When BGaPSb (space group P3m1, #156) (at 3 GPa) is calculated with PBEsol, the lowest optical phonon at the zone centre (negative if imaginary) is 70.87 cm⁻¹, the mean lattice thermal conductivity at 300 K is 73.14 W/(m K), the lattice thermal conductivity across the c axis at 300 K is 80.54 W/(m K), the lattice thermal conductivity along the c axis at 300 K is 58.33 W/(m K) and the mean lattice thermal conductivity at 300 K with a single isotope of each element is 76.89 W/(m K).
When LiMg (space group P-6m2, #187) (lattice parameters set to LiPt values) is calculated with r2SCAN, the density of states within about 0.2 eV of the Fermi level is 0.393 states/eV per atom and the mean Fermi velocity is 7.949 10⁵ m/s.
When MoAl2 (space group P6/mmm) is calculated with r²SCAN+SOC, the elastic constant C13 is 76.12 GPa, the elastic constant C33 is 392.4 GPa, the elastic constant C44 is 66.05 GPa, the Poisson's ratio (Hill average) is 0.298, the longitudinal speed of sound in a polycrystal is 6.968 km/s and the transverse speed of sound in a polycrystal is 3.735 km/s.
When TiW2 (space group I4/mmm, #139) is calculated with r2SCAN, the resistivity times mean free path, ρλ (in the basal plane) is 5.730 10⁻¹⁶ Ω m² and the resistivity times mean free path, ρλ (along c) is 12.68 10⁻¹⁶ Ω m².